Computed values

## A15 SnZr3 (Pm-3n)
WC results
unit cell volume: 172.7 Å³
number of atoms in the cell: 8

## Ir3PtSn8 (Pm-3m)
PBEsol results
volume of the unit cell (Z = 1): 257.8 Å³
volume per atom: 21.48 Å³